Computed values

According to DFT-PBEsol, Ca2W2N5 in C2/m has a unit-cell volume of 258.1 Å³ and a number of formula units Z of 2.
At the DFT-r2SCAN level, tetragonal ZrInAl2 in P4/mmm shows a unit-cell volume of 75.00 Å³, a number of formula units Z of 1 and a volume per atom of 18.75 Å³.
At the DFT-HSE06 level, rhombohedral Mn3Fe5 in R32 shows a unit-cell volume (hexagonal axes, Z = 3) of 349.5 Å³.
According to DFT-PBEsol, NaS in P-1 has a unit-cell volume (4 atoms) of 95.27 Å³.
According to DFT-r2SCAN, tetragonal Zr2Ru in I4/mcm has a unit-cell volume (Z = 4) of 242.6 Å³.
According to DFT-r2SCAN, tetragonal PuMnRuSi2 in I-4m2 has a unit-cell volume (Z = 2) of 166.0 Å³.
At the DFT-r2SCAN level, orthorhombic La4NiIr3 in Pmm2 shows a unit-cell volume (8 atoms) of 190.5 Å³ and a volume per atom of 23.81 Å³.
At the MS-PBEl level, tetragonal CaRuNiGa2 in I-4m2 shows a unit-cell volume of 175.9 Å³ and a number of formula units Z of 2.
At the PET-OMAD-S (machine-learned potential) level, cuprite-type Ag2O shows a unit-cell volume (6 atoms) of 104.5 Å³.
At the r2SCAN+U level, monoclinic FeNbBr6 in C2/m shows a unit-cell volume (Z = 2) of 505.8 Å³.
According to DFT-r2SCAN, CsYZnO3 in Cmcm has a unit-cell volume (Z = 4) of 434.6 Å³.
At the DFT-HSE06 level, rhombohedral La3Sc2Si3O9N3 in R-3c shows a unit-cell volume (hexagonal axes, 240 atoms) of 3024 Å³.